DFT results

r2SCAN meta-GGA gives Hf3Mo3As2P [P-62m] a plasma frequency of 2.52 eV, a root mean square (RMS) electron velocity on the Fermi surface of 3.37 ×10⁵ m/s, a resistivity–mean free path product (ρλ) of 28.3 ×10⁻¹⁶ Ω m², a smallest principal plasma frequency of 1.90 eV, a largest intraband plasma frequency of 3.44 eV and a resistivity–mean free path product along the best axis of 15.7 ×10⁻¹⁶ Ω m².
r2SCAN meta-GGA predicts that Ba8RhPt2Zn [P2/m] has a plasma frequency of 1.66 eV, a root mean square (RMS) electron velocity on the Fermi surface of 3.00 ×10⁵ m/s, a resistivity–mean free path product (ρλ) of 55.9 ×10⁻¹⁶ Ω m², a smallest principal plasma frequency of 1.44 eV, a largest intraband plasma frequency of 1.85 eV and a resistivity–mean free path product along the best axis of 46.8 ×10⁻¹⁶ Ω m².
r2SCAN meta-GGA gives ZrRuSi [Pnma, #62] a plasma frequency of 2.27 eV, a root mean square (RMS) electron velocity on the Fermi surface of 3.26 ×10⁵ m/s, a resistivity–mean free path product (ρλ) of 32.3 ×10⁻¹⁶ Ω m², a smallest principal plasma frequency of 1.96 eV, a largest intraband plasma frequency of 2.59 eV and a resistivity–mean free path product along the best axis of 24.2 ×10⁻¹⁶ Ω m².
r2SCAN meta-GGA gives Mn5Pt6Al [Cmmm, #65] a plasma frequency of 4.31 eV, a root mean square (RMS) electron velocity on the Fermi surface of 6.46 ×10⁵ m/s, a resistivity–mean free path product (ρλ) of 17.9 ×10⁻¹⁶ Ω m², a smallest principal plasma frequency of 3.55 eV, a largest intraband plasma frequency of 5.48 eV and a resistivity–mean free path product along the best axis of 11.5 ×10⁻¹⁶ Ω m².
r2SCAN meta-GGA gives Ag2BiO3 [Pnna] a plasma frequency of 0.93 eV, a root mean square (RMS) electron velocity on the Fermi surface of 3.19 ×10⁵ m/s, a resistivity–mean free path product (ρλ) of 190 ×10⁻¹⁶ Ω m², a smallest principal plasma frequency of 0.64 eV, a largest intraband plasma frequency of 1.31 eV and a resistivity–mean free path product along the best axis of 101 ×10⁻¹⁶ Ω m².
r2SCAN meta-GGA gives MoCr2MnAl2 [P4mm] a plasma frequency of 2.43 eV, a root mean square (RMS) electron velocity on the Fermi surface of 2.62 ×10⁵ m/s, a resistivity–mean free path product (ρλ) of 23.6 ×10⁻¹⁶ Ω m², a smallest principal plasma frequency of 1.36 eV, a largest intraband plasma frequency of 2.82 eV and a resistivity–mean free path product along the best axis of 17.8 ×10⁻¹⁶ Ω m².
r2SCAN meta-GGA gives La2Fe2B2C [C2/m, #12] a plasma frequency of 1.79 eV, a root mean square (RMS) electron velocity on the Fermi surface of 1.95 ×10⁵ m/s, a resistivity–mean free path product (ρλ) of 34.3 ×10⁻¹⁶ Ω m², a smallest principal plasma frequency of 1.05 eV, a largest intraband plasma frequency of 2.62 eV and a resistivity–mean free path product along the best axis of 17.5 ×10⁻¹⁶ Ω m².
r2SCAN meta-GGA gives Pd2Pt8In [C2/m, #12] a plasma frequency of 3.60 eV, a root mean square (RMS) electron velocity on the Fermi surface of 2.52 ×10⁵ m/s, a resistivity–mean free path product (ρλ) of 11.6 ×10⁻¹⁶ Ω m², a smallest principal plasma frequency of 3.23 eV, a largest intraband plasma frequency of 3.83 eV and a resistivity–mean free path product along the best axis of 10.3 ×10⁻¹⁶ Ω m².
r2SCAN meta-GGA predicts that Ga4Sn [I4/mmm, #139] has a plasma frequency of 7.80 eV, a root mean square (RMS) electron velocity on the Fermi surface of 11.6 ×10⁵ m/s, a resistivity–mean free path product (ρλ) of 10.2 ×10⁻¹⁶ Ω m², a smallest principal plasma frequency of 6.46 eV, a largest intraband plasma frequency of 8.39 eV and a resistivity–mean free path product along the best axis of 8.89 ×10⁻¹⁶ Ω m².
r2SCAN meta-GGA predicts that Ba3YIn4 [P4/mmm, #123] has a plasma frequency of 3.20 eV, a root mean square (RMS) electron velocity on the Fermi surface of 4.73 ×10⁵ m/s, a resistivity–mean free path product (ρλ) of 25.2 ×10⁻¹⁶ Ω m², a smallest principal plasma frequency of 2.64 eV, a largest intraband plasma frequency of 3.44 eV and a resistivity–mean free path product along the best axis of 21.5 ×10⁻¹⁶ Ω m².
r2SCAN meta-GGA predicts that Pd8BAs2 [C2/m, #12] has a plasma frequency of 4.30 eV, a root mean square (RMS) electron velocity on the Fermi surface of 5.37 ×10⁵ m/s, a resistivity–mean free path product (ρλ) of 15.1 ×10⁻¹⁶ Ω m², a smallest principal plasma frequency of 3.47 eV, a largest intraband plasma frequency of 5.16 eV and a resistivity–mean free path product along the best axis of 11.0 ×10⁻¹⁶ Ω m².
r2SCAN meta-GGA gives Ba3Rh2HfO9 [P-3m1, #164] a plasma frequency of 1.42 eV, a root mean square (RMS) electron velocity on the Fermi surface of 1.35 ×10⁵ m/s, a resistivity–mean free path product (ρλ) of 35.1 ×10⁻¹⁶ Ω m², a smallest principal plasma frequency of 1.41 eV, a largest intraband plasma frequency of 1.44 eV and a resistivity–mean free path product along the best axis of 31.3 ×10⁻¹⁶ Ω m².